Computed values

AgKCO3 (Ibca)
functional: DD-r2SCANH with spin-orbit coupling
calculated bandgap: 5.31 eV